Compound  Symmetry  Theory  Crystallographic density D_x [g/cm3]  Energy above the convex hull of competing phases [meV atom⁻¹]
SmAgO2  R-3m  r2SCAN meta-GGA  6.80  13